DFT results

trigonal Nb4W2Ta3 (P-3m1, #164); DFT (PBEsol); calculated VBM–CBM gap: 0.00 eV
Ba2PaSe2S2 (I4/mmm); r2SCAN+rVV10; electron density-of-states effective mass: 10 m_e; NC (300 K): 8.3e+20 per cm³; CB1–CB2 separation within the CBM spin channel: 0.00 eV; effective mass (holes): 0.33 m_e; mh* (DOS): 1.1 m_e; valence band effective density of states Nv at 300 K: 2.8e+19 per cm³
tetragonal Hf3MnHg2 (P4/nmm, #129); r2SCAN meta-GGA; net spin moment: 0.00 μB/atom
BaAu (Pnma), (102) surface; r2SCAN meta-GGA; E_surf: 0.46 J m⁻²
V6MoRu (Amm2); r2SCAN meta-GGA; N(EF): 1.04 per eV per atom
cubic TaRuNi4 (F-43m, #216); MS-B86bl; electronic density of states near the Fermi level (within about 0.2 eV): 0.845 states/eV per atom; spin polarization near EF: 2.42 %; maximum atom-resolved spin moment: 0.372 μB
tetragonal Na2BaSiSe4 (I-42m, #121), neutral Se-on-Na antisite (SeNa), vs. pure elements, 32 atoms/cell; r2SCAN+D4; defect formation enthalpy ΔHf: 3.81 eV
Cr4InAlC2 (P-6m2); r2SCAN meta-GGA; absolute value of eQV_zz/h at the aluminum nucleus: 15.5 MHz; highest Al NQR frequency: 4.66 MHz; principal component of the electric field gradient at the carbon site: 0.15 ×10²¹ V/m²; (Vxx − Vyy)/Vzz at the C site: 0.00
orthorhombic HfCrP (Pnma, #62); r2SCAN meta-GGA; N(EF): 0.25 per eV per atom
orthorhombic LaBrI2 (Cmcm, #63), under biaxial strain of -3% in the (010) plane; rVV10; lowest zone-center optical phonon frequency (negative if imaginary): 49.51 1/cm
hexagonal Ti4Cr2C5As (P6_3/mmc, #194); r2SCAN meta-GGA; largest site-resolved magnetic moment: 2.05 μB; volume magnetization μ0M: 0.00 T; spin polarization ratio at the Fermi energy (absolute value): 0.00 %; magnetic energy difference ΔE = E_other − EFM (lowest-energy other order): -17 meV per magnetic atom
rhombohedral InSb2Te4 (R-3m, #166), two-dimensional crystal, number of layers: 2; DFT-LDA (remark: doubtful); cleavage energy: 0.46 J m⁻²